At the r2SCAN level, As2BaPd6 [No. 123] shows an ε_2^inter(3 eV) of 8.1 and an ε_2^inter(5 eV) of 4.5.
At the r2SCAN+rVV10 level, Ba3Bi4Ca2 [No. 12] shows an ε_2^inter(0.5 eV) of 2.5, an ε_2^inter(0.75 eV) of 2.6, an ε_2^inter(1 eV) of 1.6, an ε_2^inter(1.25 eV) of 1.6, an ε_2^inter(1.5 eV) of 1.8 and an ε_2^inter(2 eV) of 8.5.